| compound | functional | remark | result |
|---|---|---|---|
| Si (110)–Ru2B3 interface | r2SCAN with HSE06 band edges | this method failed its lab check | electron injection barrier 0.28 eV; hole injection barrier 0.84 eV |
| FeAs on AlN(000-1) | r2SCAN with HSE06 band edges | this method failed its lab check | electron injection barrier 2.42 eV; hole injection barrier 3.19 eV |
| Sc (0001)/β-YF3-type YF3 (001) | r2SCAN+rVV10 with HSE06 band edges | - | electron injection barrier 2.68 eV |
| Cu (100)/TaON (100) interface | r2SCAN+rVV10 with HSE06 band edges | this method failed a lab check: a barrier's change between two metals on one substrate | electron injection barrier 0.367 eV; hole injection barrier 2.71 eV |
| CrO2 (101)/SrAu2O4 (110) interface | r2SCAN+rVV10 with HSE06 band edges | this method failed a lab check: a barrier's change between two metals on one substrate | electron injection barrier 1.59 eV; hole injection barrier 1.54 eV |
| amorphous Dy0.7Si0.3O1.65 on 4H-SiC | r2SCAN with hybrid band edges | a learned potential made the glass; this method failed a lab check: barrier for electrons; 4f levels left out | electron injection barrier 0.972 eV |
| Ca0.9Sc0.1O1.05 deposited on Si | r2SCAN with hybrid band edges | a learned potential made the glass; this method failed its lab check | electron injection barrier 1.365 eV; hole injection barrier 2.49 eV |
| AlGaSb2 (110)–NiSi interface | r2SCAN with HSE06 band edges | this method failed a lab check: a barrier's change between two contacts on one III–V crystal; this method failed a lab check: a barrier's change between two nitrides or other such compounds on Si or Ge | electron injection barrier 0.403 eV; hole injection barrier 0.445 eV |